Calculated properties

r²SCAN run on ZnAgPtBa2 (space group P2_1/m, No. 11) finished: E_hull = 63 meV/atom, energy of cohesion = 3.31 eV/atom, electronic density of states at the Fermi level N(EF) = 0.63 per eV per atom, Sommerfeld parameter γ from the bare DOS at EF = 7.45 mJ/(mol K²), ρ = 7.01 g/cc, E_form (SOC) = -0.470 eV/atom
r²SCAN run on IrMn5V6 (space group Immm, No. 71) finished: E_hull = 33 meV/atom, energy of cohesion = 4.56 eV/atom, electronic density of states at the Fermi level N(EF) = 0.53 per eV per atom, Sommerfeld parameter γ from the bare DOS at EF = 14.9 mJ/(mol K²), ρ = 7.89 g/cc, E_form (SOC) = -0.283 eV/atom